Task: estimate the PET-MAD-S 1.6 (machine-learned potential) result for CsN2 (space group I4/mmm).
Answer: volume 26 Å^3/atom

Q: What does r²SCAN+SOC give for Mg2Pb3S3Se2 (space group R-3m)?
A: The volume is 24 Å^3/atom.

Q: What does r2SCAN meta-GGA give for Ru8Ge (space group I4/mmm)?
A: The volume is 14 Å^3/atom.

Q: What does rVV10 give for ZrSn2S4Se2 (space group P3m1) (at 2 GPa)?
A: The volume is 23 Å^3/atom.

Q: What does r2SCAN meta-GGA give for Ca2ZnIn5 (space group I4/mmm)?
A: The volume is 25 Å^3/atom.

Q: What does HSE12s give for MgAuCuGa (space group F-43m)?
A: The volume is 16 Å^3/atom.

Q: What does r2SCAN meta-GGA give for Y6P2TeS3 (space group C2/m)?
A: The volume is 23 Å^3/atom.

Task: estimate the r²SCAN+D3(BJ) result for CS2 (space group Pnma) (at 1 GPa).
Answer: volume 23 Å^3/atom